Calculated properties

derived from Berry phases for the Born charges (r2SCAN+U) run on Ca3Ti5O12 [R-3c] finished: largest principal value of Z*(Ti) = 5.29 e